First-principles data

| compound | space group | functional | remark | result |
|---|---|---|---|---|
| distorted trirutile CrTa2O6 | - | r²SCAN+U | - | bulk over shear modulus 2.07; longitudinal sound speed 5.88 km/s; transverse sound speed 3.19 km/s; mean sound speed 3.56 km/s; Debye temperature 467 K; minimum lattice thermal conductivity 1.3 W/(m K) |
| C8H6I2N2 | Pca21, No. 29 | MS-PBEl | doubtful: it includes the strain energy of another functional's geometry | energy of formation 0.02 eV/atom |